Calculated properties

Within PBE0+SOC, Cs4Ba3SrBi4 (space group I-42m) is found to have a calculated band gap of 1.26 eV.